Simulation summary

Crystal  Symmetry  Functional  Result
W3NiB3  Cmcm  r²SCAN  electronic density of states N(E_F) with SO coupling 0.29 per eV per atom; E_coh (SOC) 6.99 eV per atom
rhombohedral Tb4HfAl15  R-3m, rhombohedral  r²SCAN  electronic density of states N(E_F) with SO coupling 0.26 per eV per atom
monoclinic Ag3BiCd2O6  C2/m, monoclinic  r²SCAN  electronic density of states N(E_F) with SO coupling 0.05 per eV per atom
tetragonal W2Mn5SiB2  P4/mbm, tetragonal  r²SCAN  electronic density of states N(E_F) with SO coupling 0.51 per eV per atom; E_coh (SOC) 5.01 eV per atom
Tl3AgU2Se6  C2/m  r²SCAN+rVV10  electronic density of states N(E_F) with SO coupling 0.32 per eV per atom
cubic AuCr2Te4  Fd-3m, cubic  r²SCAN+rVV10  electronic density of states N(E_F) with SO coupling 0.29 per eV per atom
orthorhombic Ni4AuZn3  Pmma, orthorhombic  r²SCAN  electronic density of states N(E_F) with SO coupling 0.46 per eV per atom
LaY2Ag4Sn4  Immm  r²SCAN  electronic density of states N(E_F) with SO coupling 0.22 per eV per atom
tetragonal IrCu2Zn5  I4/mmm, tetragonal  r²SCAN  electronic density of states N(E_F) with SO coupling 0.26 per eV per atom; E_coh (SOC) 2.87 eV per atom
trigonal AcRhSnO6  P-31c, trigonal  r²SCAN  electronic density of states N(E_F) with SO coupling 0.22 per eV per atom
monoclinic Ti3Te4  C2/m, monoclinic  r²SCAN+rVV10  electronic density of states N(E_F) with SO coupling 0.47 per eV per atom
monoclinic Sc2Hf3TiN6  C2/m, monoclinic  r²SCAN  electronic density of states N(E_F) with SO coupling 0.27 per eV per atom; E_coh (SOC) 6.98 eV per atom
tetragonal NiAuZn2  P4/mmm, tetragonal  r²SCAN  electronic density of states N(E_F) with SO coupling 0.39 per eV per atom
orthorhombic Ba3Pt2Au3  Cmcm, orthorhombic  r²SCAN  electronic density of states N(E_F) with SO coupling 0.23 per eV per atom
rhombohedral Zr2WMo3  R-3m, rhombohedral  r²SCAN  electronic density of states N(E_F) with SO coupling 0.49 per eV per atom
hexagonal Y3Mg3IrCuGa  P-6, hexagonal  r²SCAN  electronic density of states N(E_F) with SO coupling 0.71 per eV per atom
monoclinic La4GaTeSe2  P2/m, monoclinic  r²SCAN+rVV10  electronic density of states N(E_F) with SO coupling 0.55 per eV per atom
Mg4Ta3NbN8  R-3m  r²SCAN  electronic density of states N(E_F) with SO coupling 0.28 per eV per atom; E_coh (SOC) 5.89 eV per atom
hexagonal TaCoAl  P-62m, hexagonal  r²SCAN  electronic density of states N(E_F) with SO coupling 0.14 per eV per atom; E_coh (SOC) 5.59 eV per atom
HfNbSe4  P2/m  r²SCAN+rVV10  electronic density of states N(E_F) with SO coupling 0.39 per eV per atom
LaPt2Zn5  Immm  r²SCAN  electronic density of states N(E_F) with SO coupling 0.42 per eV per atom; E_coh (SOC) 3.28 eV per atom
Sr2Au4GaAl3  P-4m2  r²SCAN  electronic density of states N(E_F) with SO coupling 0.44 per eV per atom
PrCuSn2  Cmcm  r²SCAN  electronic density of states N(E_F) with SO coupling 0.18 per eV per atom
cubic AgTi4Te8  F-43m, cubic  r²SCAN+rVV10  electronic density of states N(E_F) with SO coupling 0.30 per eV per atom
orthorhombic Rb2SrTlSb2  Pmc2_1, orthorhombic  r²SCAN+rVV10  electronic density of states N(E_F) with SO coupling 0.17 per eV per atom
tetragonal Rb4RhTeCl12  P4/mmm, tetragonal  r²SCAN+rVV10  electronic density of states N(E_F) with SO coupling 0.44 per eV per atom
tetragonal Hf4NiPd  P4/mcc, tetragonal  r²SCAN  electronic density of states N(E_F) with SO coupling 0.61 per eV per atom
orthorhombic K2Cu2VTe4  C222, orthorhombic  r²SCAN+rVV10  electronic density of states N(E_F) with SO coupling 0.29 per eV per atom
orthorhombic Ca3Au  Pnma, orthorhombic  r²SCAN  electronic density of states N(E_F) with SO coupling 0.87 per eV per atom
tetragonal SrNi4Au8  I4/mmm, tetragonal  r²SCAN  electronic density of states N(E_F) with SO coupling 0.58 per eV per atom
tetragonal Cr3NiIr4  I4/mmm, tetragonal  r²SCAN  electronic density of states N(E_F) with SO coupling 0.97 per eV per atom; E_coh (SOC) 5.27 eV per atom
Mg7In12Sn  R-3  r²SCAN  electronic density of states N(E_F) with SO coupling 0.42 per eV per atom